Computed values

compound	space group	theory	result
dititanium oxide (Ti2O)	Pnnm	DFT-r2SCAN	unit cell volume (Z = 2) 72.25 Å³
RbBrF	I4/mmm	N12	unit cell volume 324.5 Å³; number of formula units Z 4
K2Na2CdSbAs	R3m	DFT-r2SCAN	unit cell volume (hexagonal axes, 21 atoms) 756.8 Å³
MgGe2PbO5	P3m1	rVV10	unit cell volume 135.9 Å³; number of atoms in the cell 9
Sc8AsP3Te4	R-3m	DFT-r2SCAN	unit cell volume (hexagonal axes) 1064 Å³; number of atoms in the cell 48
LaRhCuZn	R3m	DFT-r2SCAN	unit cell volume (hexagonal axes, 12 atoms) 234.7 Å³
scandium(III) sulfide (Sc2S3)	R-3m	PET-MAD-S 1.6+D3(BJ) (machine-learned potential)	unit cell volume (hexagonal axes, Z = 3) 335.6 Å³
Ta3NbP4	Imm2	PET-OMat-S (machine-learned potential)	unit cell volume 256.0 Å³; number of formula units Z 2
YFe3GaBi	P-6m2	DFT-PBEsol	unit cell volume (6 atoms) 102.4 Å³; volume per atom 17.07 Å³
LiScS2	R-3m	DFT-r2SCAN	unit cell volume (hexagonal axes) 215.2 Å³; number of formula units Z 3
Ca3SiH2	Pnma	DFT-r2SCAN	unit cell volume (Z = 4) 485.3 Å³
BaGe2Br6	P4/mmm	r²SCAN+rVV10	unit cell volume 320.2 Å³; number of formula units Z 1
CdZnSe2	I-42d	GAM	unit cell volume (16 atoms) 447.6 Å³; volume per atom 27.97 Å³
SrCaB4C4	I422	DFT-PBEsol	unit cell volume 220.4 Å³; number of formula units Z 2
CSi7	P-4m2	DFT-PBEsol	unit cell volume (8 atoms) 138.1 Å³
Co2NiAg3	P3m1	MACE-MPA-0 (machine-learned potential)	unit cell volume (Z = 1) 88.11 Å³
In3AlSe6	R3	DFT-PBEsol	unit cell volume (hexagonal axes) 722.2 Å³; number of atoms in the cell 30; volume per atom 24.07 Å³
Ni4GeSi3	Pm	DFT-PBE	unit cell volume 101.0 Å³; number of formula units Z 1
InGeAlTe3	P3m1	DFT-r2SCAN	unit cell volume (6 atoms) 169.0 Å³
Sc2Hf3N6	C2/m	DFT-r2SCAN	unit cell volume (22 atoms) 275.7 Å³
KCeVWO6	Cm	r²SCAN+U	unit cell volume 246.8 Å³; number of atoms in the cell 20; volume per atom 12.34 Å³
perovskite potassium zinc fluoride	Pm-3m	DFT-PBEsol	unit cell volume 66.41 Å³; number of formula units Z 1; volume per atom 13.28 Å³
Ge2BiAsSe5	Cm	DFT-r2SCAN	unit cell volume (Z = 2) 485.4 Å³
Au4SnSb	F-43m	DFT-r2SCAN	unit cell volume (Z = 4) 500.6 Å³; volume per atom 20.86 Å³
TaTi7Si8	Pmmm	DFT (LDA)	unit cell volume 224.0 Å³; number of formula units Z 1
BaFe2C2	I4/mmm	BLYP	unit cell volume (Z = 2) 147.3 Å³; volume per atom 14.73 Å³
AgCuSb	F-43m	DFT-PBEsol	unit cell volume 238.6 Å³; number of atoms in the cell 12
CaB6	Pm-3m	DFT-r2SCAN	unit cell volume 70.77 Å³; number of formula units Z 1
Li7Fe2N3	P6/mmm	DFT-r2SCAN	unit cell volume 130.8 Å³; number of atoms in the cell 12; volume per atom 10.90 Å³
BSbO4	I41/amd	r²SCAN+D3(BJ)	unit cell volume (24 atoms) 214.0 Å³; volume per atom 8.915 Å³
TiSn24Ge7O40	P1	r²SCANh	unit cell volume 1187 Å³; number of formula units Z 1; volume per atom 16.49 Å³
IrCo3GeSi3	R3	SevenNet-0 (machine-learned potential)	unit cell volume (hexagonal axes) 288.4 Å³; number of formula units Z 3